{"compound": "InMg2Sr3(11-20) slab", "space_group": "P-3m1", "system": "top layer InMg2Sr3, then InMg2Sr3", "method": "r²SCAN", "outer atoms move out from slab middle (In) [Å]": -0.31}
{"compound": "Lu3SnC", "space_group": "Pm-3m", "system": "(110) surface, ending in half a plane of Lu over LuSnC", "method": "r²SCAN", "outer atoms move out from slab middle (Lu) [Å]": -0.24}
{"compound": "Cr2GeC MAX phase", "space_group": "P63/mmc", "system": "(0001) surface, ending in half a plane of Ge over Cr", "method": "r²SCAN", "outer atoms move out from slab middle (Ge) [Å]": 0.01}
{"compound": "AlPtTm(101) slab", "space_group": "Pnma", "system": "top layer TmPt, then Tm", "method": "r²SCAN", "outer atoms move out from slab middle (Pt) [Å]": -0.26, "outer atoms move out from slab middle (Tm) [Å]": -0.08}
{"compound": "FHHgO(001) slab", "space_group": "P2_12_12_1", "system": "top layer OHF, then Hg", "method": "r²SCAN", "outer atoms move out from slab middle (O) [Å]": -0.13, "outer atoms move out from slab middle (F) [Å]": 0.07, "outer atoms move out from slab middle (H) [Å]": -0.02}
{"compound": "BEuN2(11-20) slab", "space_group": "R-3c", "system": "top layer N, then 2 Eu", "method": "r²SCAN", "outer atoms move out from slab middle (N) [Å]": -0.09}
{"compound": "P2SnZn(110) slab", "space_group": "P-4m2", "system": "top layer half a layer of P, then ZnSn", "method": "r²SCAN", "outer atoms move out from slab middle (P) [Å]": 0.00}
{"compound": "CuS3Ta(102) slab", "space_group": "Pnma", "system": "top layer S, then S", "method": "r²SCAN", "outer atoms move out from slab middle (S) [Å]": 0.04}
{"compound": "AsF7Sr(1-10) slab", "space_group": "P-1", "system": "top layer F, then F and F", "method": "r²SCAN", "outer atoms move out from slab middle (F) [Å]": 0.09}
{"compound": "Ni5Sb2(100) slab", "space_group": "C2/m", "system": "top layer half a layer of Ni, then NiSb, NiSb, 2 Ni and 2 Ni", "method": "r²SCAN", "outer atoms move out from slab middle (Ni) [Å]": -0.27}
{"compound": "CuOTi3(010) slab", "space_group": "Cmcm", "system": "top layer half a layer of O, then Ti", "method": "r²SCAN", "outer atoms move out from slab middle (O) [Å]": -0.18}
{"compound": "Ga5NSr6(10-14) slab", "space_group": "R-3c", "system": "top layer Sr, then Sr and 2 Ga", "method": "r²SCAN", "outer atoms move out from slab middle (Sr) [Å]": -0.05}